{"formula": "MgRh3", "sg": "Imm2", "xc": "DFT-r2SCAN", "K_0 [GPa]": 203}
{"formula": "Sr4Ag3Au", "sg": "Pmm2", "xc": "DFT-r2SCAN", "K_0 [GPa]": 33}
{"formula": "MnHf4(PO4)6", "sg": "R-3", "xc": "r2SCAN+U", "K_0 [GPa]": 105}
{"formula": "ZrFe6P4", "sg": "P-6m2", "xc": "DFT-r2SCAN", "K_0 [GPa]": 152}